First-principles data

- largely disordered Cr3Zr/a-ZrO2: r²SCAN with HSE06 band edges (remark: a learned potential made the glass; doubtful) Schottky barrier height for holes 4.219 eV
- largely disordered BeIr/a-Al2O3, with 7 O/nm² at the interface: r²SCAN with HSE06 band edges (remark: a learned potential made the glass; doubtful) Schottky barrier height for holes 3.566 eV
- amorphous Nb2O5 on GaN: r²SCAN with hybrid band edges (remark: a learned potential made the glass) hole injection barrier 1.39 eV
- Al(100)–1L-Bi2Se3 interface: r²SCAN+rVV10 with HSE06 band edges (remark: this method failed a lab check: a barrier's change between two contacts, against spectra) Schottky barrier height for holes 1.738 eV